Compound; Symmetry; Method; Result; experiment
tetragonal Ba2YCu3O6; P4/mmm, No. 123; r²SCAN; "Neel temperature 226 K; mean field temperature 391 K; Curie Weiss temperature -324 K; magnon bandwidth 475 meV; fastest magnon speed 150 km/s"; Néel temperature = 415 K (3D ordering)
MnC4N6; Pnnm; r²SCAN; "Neel temperature 32 K; mean field temperature 44 K; Curie Weiss temperature -59 K; magnon bandwidth 5.3 meV; fastest magnon speed 3.0 km/s; slowest magnon speed 1.9 km/s"; -